First-principles data

Within PET-OMat-S (machine-learned potential), tetragonal RbKNa₂Se₂ (P4mm, #99) is found to have a cell volume V (6 atoms) of 185.9 Å³ and a volume per atom of 30.99 Å³. rhombohedral BiAlO₃ was studied in r²SCAN, where its volume of the conventional unit cell (hexagonal axes) equals 333.9 Å³ and its number of formula units Z equals 6. trigonal GeSi₂C₂Sn (P3m1, #156) was studied in SevenNet-0 (machine-learned potential), where its unit cell volume equals 186.9 Å³ and its number of formula units Z equals 2. triclinic Mg₃Rh₂Sb₄ (P1, #1) was studied in r²SCAN+rVV10, where its unit cell volume equals 1655 Å³ and its number of atoms in the cell equals 72. tetragonal Cs₂CdF₂Cl₂ (P4/mmm, #123) was studied in LDA, where its cell volume (Z = 1) equals 187.1 Å³. Within r²SCAN, monoclinic LiMn₂F₆ (C2/c, #15) is found to have a cell volume (36 atoms) of 403.6 Å³ and a volume per atom of 11.21 Å³. tetragonal Li₅CuO₂Te (P4/mmm, #123) was studied in r²SCAN, where its unit cell volume (9 atoms) equals 130.1 Å³ and its volume per atom equals 14.46 Å³. Within optB88-vdW, CHN (I4mm) is found to have a volume of the conventional unit cell (Z = 2) of 75.45 Å³. Cu2FeGeS4 (I-42m) was studied in PBEsol, where its unit cell volume equals 285.2 Å³ and its number of formula units Z equals 2. orthorhombic LiLu₄FeO₈ (Cmmm, #65) was studied in PBE+U, where its cell volume (28 atoms) equals 314.4 Å³. Within r²SCAN+SOC, orthorhombic LaSe₂ (Immm, #71) is found to have a cell volume (Z = 4) of 357.7 Å³. monoclinic HfWO₄ (Pc, #7) was studied in PBEsol, where its conventional cell volume (Z = 2) equals 129.4 Å³. tetragonal AgBe₂BSe₄ (I4̄2m, #121) was studied in HSEsol, where its unit cell volume (16 atoms) equals 283.0 Å³ and its volume per atom equals 17.69 Å³. Within r²SCAN, monoclinic Cd₃HgSSeTe₂ (Cm, #8) is found to have a unit-cell volume of 497.5 Å³ and a number of formula units Z of 2. rhombohedral In₅Al₃P₄Sb₄ (R3m, #160) was studied in PBEsol, where its unit-cell volume (hexagonal axes) equals 1333 Å³ and its number of atoms in the cell equals 48. Within PBEsol, cubic W₃Ga (Pm3̄n, #223) is found to have a conventional cell volume (Z = 2) of 121.4 Å³. tetragonal LaLuAl₂O₆ (P4/mmm, #123) was studied in TPSS, where its unit cell volume (Z = 1) equals 102.1 Å³. Within PET-MAD-S 1.6 (machine-learned potential), orthorhombic Cu₂CdGeS₂Se₂ (Fmm2, #42) is found to have a unit cell volume (Z = 4) of 684.6 Å³. hexagonal Ga₂AlSb₃ (P6₃mc, #186) was studied in AM05, where its unit cell volume (12 atoms) equals 347.9 Å³. Within MACE-MPA-0 (machine-learned potential), orthorhombic TaNbRu₅Co (Immm, #71) is found to have a unit cell volume of 232.7 Å³, a number of formula units Z of 2 and a volume per atom of 14.54 Å³. Within HSE06, tetragonal Ca₂HgGe (I4/mmm, #139) is found to have a unit cell volume (Z = 2) of 206.3 Å³. Within r²SCAN+D3(BJ), triclinic Ge₂SSe₃ (P1̄, #2) is found to have a unit cell volume of 270.0 Å³ and a number of formula units Z of 2. Within LDA, orthorhombic HfTaPt₂Si₂ (Pmn2₁, #31) is found to have a volume of the conventional unit cell (12 atoms) of 180.3 Å³ and a volume per atom of 15.03 Å³. Within PBE, HgMg3S4 (P3m1) is found to have a cell volume of 192.0 Å³ and a number of formula units Z of 1. Within rev-vdW-DF2, monoclinic Pb₃BiAuS₅ (Cm, #8) is found to have a cell volume (Z = 2) of 531.8 Å³ and a volume per atom of 26.59 Å³. tetragonal W₂IrPt (P4/mmm, #123) was studied in MS-B86bl, where its volume of the unit cell equals 59.51 Å³ and its number of formula units Z equals 1. Within r²SCAN, orthorhombic Y₂Al₃ (Immm, #71) is found to have a volume of the unit cell (10 atoms) of 227.8 Å³. tetragonal BaSnNbN₃ (P4/nmm, #129) was studied in r²SCAN, where its volume of the unit cell equals 207.8 Å³ and its number of atoms in the cell equals 12. Within rVV10, Ag2TeBr6 (R-3) is found to have a unit-cell volume (hexagonal axes, Z = 3) of 798.1 Å³. Within r²SCAN, rhombohedral ZrW₂Mn₉ (R3̄m, #166) is found to have a volume of the unit cell (hexagonal axes) of 501.1 Å³, a number of formula units Z of 3 and a volume per atom of 13.92 Å³. Within vdW-DF3-opt1, Cs2KOCl (P4/mmm) is found to have a unit cell volume (Z = 1) of 162.9 Å³. orthorhombic CuInSSe (I2₁2₁2₁, #24) was studied in PET-MAD-S 1.6 (machine-learned potential), where its unit cell volume (Z = 4) equals 365.0 Å³.